Calculated properties

According to r²SCAN+rVV10, hexagonal vanadium aluminum carbide (0001) grown on hexagonal molybdenum diselenide (0001) has a minimum interfacial distance of 2.41 Å and a potential step due to the interface dipole of 0.37 eV.
According to r²SCAN+rVV10, trigonal calcium metaantimonate (10-12) grown on kesterite CZTS(100) has a minimum interfacial distance of 1.93 Å.
According to r²SCAN+rVV10, silica(101) (I-42d) grown on hexagonal beryllium oxide (11-20) has a minimum interfacial distance of 1.51 Å.
According to r²SCAN+rVV10, bcc molybdenum(110) grown on perovskite yttrium scandate (100) has a minimum interfacial distance of 2.22 Å and a potential step due to the interface dipole of 1.96 eV.
According to r²SCAN+rVV10, monoclinic Pt$_5$Se$_4$(001) grown on tetragonal magnesium fluoride (110) has a minimum interfacial distance of 2.46 Å and a potential step due to the interface dipole of 0.59 eV.
According to r²SCAN+rVV10, pyrochlore lanthanum stannate (100) grown on cubic silicon(100) has a minimum interfacial distance of 1.68 Å.
At the r²SCAN+rVV10 level, orthorhombic scandium digermanide (010) grown on zircon-type tantalum borate (110) shows a minimum interfacial distance of 1.99 Å and a potential step due to the interface dipole of -2.05 eV.
According to r²SCAN+rVV10, cubic gallium phosphide (100) grown on silica(001) (P4$_1$2$_1$2) has a minimum interfacial distance of 1.82 Å and a potential step due to the interface dipole of -1.89 eV.
At the r²SCAN+rVV10 level, trigonal silica(10-10) grown on λ-LaBO$_3$(100) shows a minimum interfacial distance of 1.62 Å.
At the r²SCAN+rVV10 level, α-Al(100) grown on cubic sodium chloride (100) shows a minimum interfacial distance of 3.28 Å and a potential step due to the interface dipole of 0.683 eV.
According to r²SCAN+rVV10, trigonal silica(01-11) grown on hexagonal boron nitride (0001) has a minimum interfacial distance of 1.47 Å.
According to r²SCAN+rVV10, P63/mmc Re(0001) on Pca21 ZrO2(110) has a minimum interfacial distance of 2.09 Å and a potential step due to the interface dipole of 1.71 eV.
According to r²SCAN+rVV10, hexagonal tantalum diboride (0001) grown on trigonal Li$_2$CeP$_2$(0001) has a minimum interfacial distance of 2.48 Å and a potential step due to the interface dipole of 2.08 eV.
At the r²SCAN+rVV10 level, Pm-3m VRh3(111) on P-3m1 HfS2(0001) shows a minimum interfacial distance of 2.30 Å and a potential step due to the interface dipole of -0.31 eV.
At the r²SCAN+rVV10 level, P63mc MoN(10-10) on R-3m NaHoS2(10-14) shows a minimum interfacial distance of 2.38 Å and a potential step due to the interface dipole of 1.02 eV.
According to r²SCAN+rVV10, Im-3m Mo(100) on Fm-3m PbS(100) has a minimum interfacial distance of 2.41 Å and a potential step due to the interface dipole of -0.199 eV.
According to r²SCAN+rVV10, orthorhombic scandium monosilicide (111) grown on rhombohedral cadmium cyanamide (01-12) has a minimum interfacial distance of 2.16 Å and a potential step due to the interface dipole of 0.266 eV.
At the r²SCAN+rVV10 level, Cmcm FeAl6(111) on Pm-3m Na3OCl(100), fit 2 shows a minimum interfacial distance of 1.81 Å and a potential step due to the interface dipole of 2.68 eV.
According to r²SCAN+rVV10, fcc gold(100) grown on orthorhombic PdP$_2$O$_6$(010) has a minimum interfacial distance of 2.32 Å.
According to r²SCAN+rVV10, C49 zirconium disilicide (010) grown on eulytite-type bismuth germanate (100) has a minimum interfacial distance of 2.00 Å and a potential step due to the interface dipole of -0.11 eV.
At the r²SCAN+rVV10 level, cubic aluminum phosphide (100) grown on tetragonal Ga$_2$AsP(001) [zincblende (100)], fit 4 shows a minimum distance across the interface of 2.37 Å.
At the r²SCAN+rVV10 level, orthorhombic perovskite SRO(100) grown on cubic calcium fluoride (110) shows a minimum interfacial distance of 2.12 Å and a potential step due to the interface dipole of 3.38 eV.
According to r²SCAN+rVV10, fcc copper(100) grown on hexagonal molybdenum ditelluride (0001) has a minimum interfacial distance of 2.61 Å and a potential step due to the interface dipole of 0.32 eV.
At the r²SCAN+rVV10 level, Fm-3m Pt(100) on Pm-3m TlCl(110), fit 3 shows a minimum interfacial distance of 2.41 Å and a potential step due to the interface dipole of 1.39 eV.